compound	symmetry	method	mean distance from Ge to its nearest neighbour [Å]
Gd2Co2Si5Ge	Amm2, no. 38	GGA-PBEsol	2.253